DFT results

Sc2InYN4 (P2/m); DFT-PBE; unit cell volume 101.5 Å³; number of formula units Z 1